| compound | space group | method | bulk modulus K [GPa] |
|---|---|---|---|
| intermetallic NiCu₂Al | P2/m, #10 | GGA-PBE | 147 |